Calculated properties

crystal; symmetry; method; remark; ω_max(Γ) [cm^-1]
CuIn3Sb2Te2; P-4m2; HSEsol; without LO-TO splitting; 192